[rSCAN] MoAs2 in P63/mmc (remark: doubtful: it includes the strain energy of another functional's geometry): ΔEf = -0.22 eV/atom
[DFT (r2SCAN)] KSmP4O12 in C2/c: potassium 3p occupation number per atom = 6.0, potassium 3p band centre (filled states only, valence band top at zero) = -11.10 eV, samarium 5d occupation number per atom = 1.1, samarium 5d band centre (filled states only, valence band top at zero) = -3.61 eV, phosphorus 3p occupation number per atom = 1.1, phosphorus 3p band centre (filled states only, valence band top at zero) = -5.73 eV
[DD-RSH-CAM] Hg2(AsO4)F in C2/c, substitutional Co on the Hg site: (+/0) donor level above the valence band = 2.03 eV, (+/0) donor level below the conduction band = 1.72 eV
[r²SCAN+rVV10] RbGaGeSe3 in Cmcm: shortest Ga–Se bond length = 2.36 angstrom, shortest Ge–Se bond length = 2.79 angstrom, shortest Rb–Se bond length = 3.46 angstrom